- BiPoCl (P3m1): r²SCAN+rVV10 principal component of the electric field gradient at the bismuth site -0.62 ×10²¹ V/m², η_Q(Bi) 0.00, Bi quadrupolar coupling constant C_Q (absolute value) 6.35 MHz, highest Bi NQR frequency 1.06 MHz, principal component of the electric field gradient at the polonium site 0.23 ×10²¹ V/m², η_Q(Po) 0.00
- RbNaTeBr6 (P312): r²SCAN+rVV10 principal component of the electric field gradient at the rubidium site -0.90 ×10²¹ V/m², η_Q(Rb) 0.00, Rb quadrupolar coupling constant C_Q (absolute value) 2.90 MHz, highest Rb NQR frequency 1.45 MHz, principal component of the electric field gradient at the sodium site 0.18 ×10²¹ V/m², η_Q(Na) 0.00
- Zr4Co3In16 (P4/mmm): r2SCAN principal component of the electric field gradient at the zirconium site 2.29 ×10²¹ V/m², η_Q(Zr) 0.16, Zr quadrupolar coupling constant C_Q (absolute value) 9.75 MHz, highest Zr NQR frequency 2.91 MHz
- RbYGeS3 (P21/m): r²SCAN+rVV10 principal component of the electric field gradient at the rubidium site -3.99 ×10²¹ V/m², η_Q(Rb) 0.48, Rb quadrupolar coupling constant C_Q (absolute value) 12.9 MHz, highest Rb NQR frequency 6.69 MHz, principal component of the electric field gradient at the yttrium site 1.69 ×10²¹ V/m², η_Q(Y) 0.70
- KBe2AsH2 (Cmcm): r2SCAN principal component of the electric field gradient at the hydrogen site -0.69 ×10²¹ V/m², η_Q(H) 0.51, H quadrupolar coupling constant C_Q (absolute value) 0.048 MHz, highest H NQR frequency 0.042 MHz
- Mg8RhAu2 (C2/m): r2SCAN principal component of the electric field gradient at the rhodium site -2.35 ×10²¹ V/m², η_Q(Rh) 0.16
- La6Mg5Zn (Cmmm): r2SCAN principal component of the electric field gradient at the zinc site -0.09 ×10²¹ V/m², η_Q(Zn) 0.86, Zn quadrupolar coupling constant C_Q (absolute value) 0.269 MHz, highest Zn NQR frequency 0.073 MHz
- BaSb2O4 (C2/m): r²SCAN+rVV10 principal component of the electric field gradient at the barium site -5.44 ×10²¹ V/m², η_Q(Ba) 0.80, Ba quadrupolar coupling constant C_Q (absolute value) 31.0 MHz, highest Ba NQR frequency 17.1 MHz